[GGA-PBE] LiRh2Sn (Fm-3m): volume of the conventional unit cell (16 atoms) = 238.1 Å³, volume per atom = 14.88 Å³
[rev-vdW-DF2] SnTiTe4 (P2/m): volume of the conventional unit cell (Z = 1) = 179.0 Å³, volume per atom = 29.84 Å³
[r²SCAN] Mn3Ni2PdAs3 (I-4m2, #119): volume of the conventional unit cell (Z = 2) = 282.2 Å³
[MACE-MPA-0 (machine-learned potential)] CoRu2Ni3Si6 (P4mm, #99): volume of the conventional unit cell = 146.7 Å³, number of atoms in the cell = 12
[SevenNet-l3i5 (machine-learned potential)] Pb2ZrNbO6 (Fm-3m, #225): volume of the conventional unit cell (Z = 4) = 576.4 Å³
[r²SCAN] Rb2(N3)Br (I4/mcm, #140): volume of the conventional unit cell = 578.2 Å³, number of atoms in the cell = 24
[r²SCAN] RaGa2 (P6/mmm, #191): volume of the conventional unit cell (Z = 1) = 91.68 Å³
[PET-OMat-S (machine-learned potential)] Zn2Hg2SeTe3 (Pmm2, #25): volume of the conventional unit cell = 251.9 Å³, number of formula units Z = 1, volume per atom = 31.49 Å³
[PET-OMat-S (machine-learned potential)] Cu3Pb (I4/mmm, #139): volume of the conventional unit cell = 125.3 Å³, number of formula units Z = 2, volume per atom = 15.66 Å³
[BLYP] wurtzite InSb: volume of the conventional unit cell (Z = 2) = 156.6 Å³
[r2SCAN+rVV10] TaMoTe4 (Amm2, #38): volume of the conventional unit cell = 320.1 Å³, number of formula units Z = 2, volume per atom = 26.67 Å³
[r²SCAN] Hf3Mn2Rh (P4/mmm, #123): volume of the conventional unit cell = 96.54 Å³, number of atoms in the cell = 6, volume per atom = 16.09 Å³
[GGA-PBEsol] Sr6Al4AsP7 (P1, #1): volume of the conventional unit cell = 440.9 Å³, number of atoms in the cell = 18, volume per atom = 24.50 Å³
[LDA] Cs3VTe4 (I-43m): volume of the conventional unit cell (16 atoms) = 669.8 Å³
[HSE06] Mg2InSc3Cu6 (Immm): volume of the conventional unit cell = 395.2 Å³, number of atoms in the cell = 24
[GGA-PBEsol] NaRbBi2Se4 (C2, #5): volume of the conventional unit cell = 497.6 Å³, number of formula units Z = 2